First-principles data

We ran r²SCAN+SOC on CdIn4Sb4Se (space group No. 160) (remark: The undoped crystal's own electrons and holes change the coefficient by 10 μV/K or more up to 10¹⁸ per cm³ at 300 K, up to 10¹⁹ at 600 K and up to 10²⁰ at 900 K, and the second set's often at heavier doping and lower temperature too. Those values, of which some even have their sign reversed, hang on the gap, and on giving electrons and holes the same relaxation time. r2SCAN can close a real gap. HSE06 gives these bands a gap of 0.09 eV) and found that its thermopower S (undoped, a direction, 300 K) is -11 μV/K, its thermopower S (undoped, a direction, 600 K) is -22 μV/K and its thermopower S (undoped, a direction, 900 K) is -36 μV/K.
We ran r²SCAN+SOC on MoNiP8 (space group No. 163) (remark: The undoped crystal's own electrons and holes change the coefficient by 10 μV/K or more up to 10²¹ per cm³ at 300 K, up to 10²¹ at 600 K and up to 10²¹ at 900 K, and the second set's often at heavier doping and lower temperature too. Those values hang on the overlap, and on giving electrons and holes the same relaxation time. r2SCAN can close a real gap. HSE06 gives these bands no gap) and found that its S (undoped, 300 K) is 10 μV/K, its S (undoped, 600 K) is 9 μV/K and its S (undoped, 900 K) is 15 μV/K.